DFT results

According to r²SCAN, Sr₂Pt (Fm3̄m, cubic) has a shear modulus μ of 14.6 GPa, a Young modulus of 38.8 GPa, a Poisson's ratio of 0.33, a mass per unit volume of 6.19 g/cm^3, a bulk modulus under hydrostatic loading of 37.8 GPa and a Ranganathan–Ostoja-Starzewski anisotropy index of 3.8.

At the r²SCAN level, Ca4Ag2Au (R-3m) shows a shear modulus μ of 10.5 GPa, a Young modulus of 28.4 GPa, a Poisson's ratio of 0.36, a mass per unit volume of 4.89 g/cm^3, a bulk modulus under hydrostatic loading of 33.5 GPa and a Ranganathan–Ostoja-Starzewski anisotropy index of 0.48.

According to r²SCAN, Hf₅TiC₅ (C2/m, monoclinic) has a shear modulus μ of 156 GPa and a Young modulus of 378 GPa.

At the r²SCAN level, hollandite TiO₂ (I4/m, tetragonal) shows a shear modulus μ of 42 GPa and a Young modulus of 111 GPa. In experiments on TiO2 (rutile, P42/mnm), the Young's modulus is 293 GPa (isotropic average). In experiments on TiO2 (tetragonal), the shear modulus is 113 GPa (polycrystal, 293 K).

According to r2SCAN+U, ZnMn2O4 (I41/amd) has a shear modulus μ of 64 GPa and a Young modulus of 169 GPa.